{"compound": "La2ZrTiIr2", "space_group": "Ibam, no. 72", "method": "r2SCAN meta-GGA", "elastic constant (C11) [GPa]": 143, "elastic constant (C12) [GPa]": 78.6, "elastic constant (C13) [GPa]": 76.1, "elastic constant (C22) [GPa]": 121, "elastic constant (C23) [GPa]": 76.8, "elastic constant (C33) [GPa]": 141}
{"compound": "V8Ga2C3N3", "space_group": "P-3m1, no. 164", "system": "point defect B_{C} (site 1 of 2), 16.7% B", "method": "PBEsol+DMFT", "largest lasting moment of a d shell in the paramagnet [μB]": 0.416, "largest instantaneous moment of a d shell [μB]": 1.836}
{"compound": "Rb2BeGeCl6", "space_group": "R3m, no. 160", "method": "r2SCAN+rVV10", "quadrupole coupling size (Ge) [MHz]": 37.3, "highest NQR line (Ge) [MHz]": 6.22}
{"compound": "Y3Cu2Zn", "space_group": "P-3m1, no. 164", "method": "r2SCAN meta-GGA", "mean Bader basin volume (Y) [Å³]": 17.0, "mean Bader basin volume (Cu) [Å³]": 25.5, "mean Bader basin volume (Zn) [Å³]": 26.1}